Simulation summary

1. tetragonal Sc4La [No. 87]: PBEsol volume per atom 25.5 Å³/atom
2. Nb4VN5 [Amm2]: MACE-MPA-0 (machine-learned potential) volume per atom 10.6 Å³/atom
3. Pa2O4F [R-3m]: r2SCAN bare conduction-electron plasma energy E_p 1.34 eV, lowest volume plasmon energy E_p 15.46 eV, solar absorptance α_s (opaque) 84 %, visible light transmittance of a 10 nm film 95 %, mean ε2 over 800–2500 nm (interband only, no Drude term) 3.0
4. cubic UNi4Zn [No. 216], (001)-plane biaxial strain: +1.6%: PBEsol density of states within about 0.2 eV of the Fermi energy 1.001 states/eV per atom, E(ε) − E(0) 4.694 meV per atom, mean in-plane stress (negative in compression) 3.677 GPa
5. cubic antiperovskite K3OI, thulium-on-potassium substitution, under the most favorable growth conditions for the defect: r2SCAN+rVV10 with HSE06 band edges (remark: further charges may be stable) formation energy at the VBM for charge state +2 1.51 eV, formation energy at the VBM for charge state +1 3.06 eV, formation energy at the VBM for charge state 0 4.91 eV
6. tetragonal HfZrTi2V2Ru2 [No. 115]: SevenNet-l3i5 (machine-learned potential) (remark: not the ground state; without LO-TO splitting) highest Γ-point phonon frequency 210 1/cm
7. monoclinic Sc3Se2S2 [No. 12]: r2SCAN volume per atom 21.3 Å³/atom
8. monoclinic K3La2ScS6 [No. 12]: r2SCAN + spin-orbit coupling SOC-induced valence-band spin splitting 0.00 meV, linear spin-splitting coefficient for holes 0.00 eV Å, SOC-induced conduction-band spin splitting 0.00 meV, spin-splitting coefficient α_CB 0.00 eV Å